Calculated properties

Calculations on PtTe in P63/mmc, no. 194 with r2SCAN-L yield a volume of the unit cell of 89.29 Å³ and a number of atoms in the cell of 4.
Calculations on Hg3Zn2Te5 in R-3m, no. 166 with PET-OMAD-S (machine-learned potential) yield a volume of the unit cell (hexagonal axes) of 758.4 Å³, a number of formula units Z of 3 and a volume per atom of 25.28 Å³.
With r2SCAN+U, we obtain for LiCuNiF6 in P42nm a volume of the unit cell (18 atoms) of 187.6 Å³ and a volume per atom of 10.42 Å³.
With r2SCAN+rVV10, we obtain for KHf2GeTe2 in P-3m1 a volume of the unit cell of 158.2 Å³ and a number of formula units Z of 1.
Calculations on RhIrZn6 in Pmm2, no. 25 with DFT-r2SCAN yield a volume of the unit cell of 108.6 Å³ and a number of formula units Z of 1.
With DFT-r2SCAN, we obtain for BaZrO3 in I4/mcm, no. 140 a volume of the unit cell (Z = 4) of 297.4 Å³.
With revTPSS, we obtain for P2Se5 in P21/c a volume of the unit cell of 788.8 Å³, a number of formula units Z of 4 and a volume per atom of 28.17 Å³.
With PET-OMAD-S (machine-learned potential), we obtain for InAlSb2 in P3m1 a volume of the unit cell of 126.8 Å³ and a number of formula units Z of 1.
With DFT-HSE06, we obtain for TaPtGe in P21/m, no. 11 a volume of the unit cell (6 atoms) of 96.36 Å³ and a volume per atom of 16.06 Å³.
With TM, we obtain for K2Pb2Se3 in C2/m, no. 12 a volume of the unit cell of 510.9 Å³ and a number of formula units Z of 2.
With DFT-r2SCAN, we obtain for Pd2AgGa in Immm a volume of the unit cell of 363.8 Å³, a number of atoms in the cell of 24 and a volume per atom of 15.16 Å³.
With r2SCAN+U, we obtain for Fr3NiCl5 in P21/m, no. 11 a volume of the unit cell (18 atoms) of 602.8 Å³ and a volume per atom of 33.49 Å³.
With DFT-PBEsol, we obtain for Ag2SiSe3 in Cc a volume of the unit cell (Z = 4) of 547.9 Å³.
Calculations on Pd5SnTe2 in I4/mmm, no. 139 with r2SCAN+D3(BJ)-ATM+SOC yield a volume of the unit cell (16 atoms) of 318.1 Å³.
With revPBE, we obtain for Ge in Ia-3, no. 206 a volume of the unit cell (16 atoms) of 373.1 Å³.
With PET-OMat-S (machine-learned potential), we obtain for TaWGe in P-62m, no. 189 a volume of the unit cell (9 atoms) of 146.0 Å³.
Calculations on Sn3SiGe4 in P-43m, no. 215 with DFT-PBEsol yield a volume of the unit cell of 212.4 Å³ and a number of formula units Z of 1.
With DFT-r2SCAN, we obtain for YAu2Cd in Fm-3m, no. 225 a volume of the unit cell (16 atoms) of 332.5 Å³ and a volume per atom of 20.78 Å³.
Calculations on Hf2RuNi in P4/mmm with DFT-PBE yield a volume of the unit cell (4 atoms) of 66.66 Å³.
With DFT-r2SCAN, we obtain for ReSTe in F-43m, no. 216 a volume of the unit cell (Z = 16) of 1041 Å³.
Calculations on TaNb3Pt8 in Immm, no. 71 with DFT-PBEsol yield a volume of the unit cell of 382.5 Å³ and a number of formula units Z of 2.
With r2SCAN+D3(BJ), we obtain for alpha-PtO2 in P63mc, no. 186 a volume of the unit cell (6 atoms) of 70.41 Å³.
Calculations on LaCl in R-3m, no. 166 with r2SCAN+D3(BJ) yield a volume of the unit cell (hexagonal axes, 12 atoms) of 391.3 Å³.
With DFT-PBEsol, we obtain for Na3AgBr3I in Cm, no. 8 a volume of the unit cell (16 atoms) of 559.2 Å³.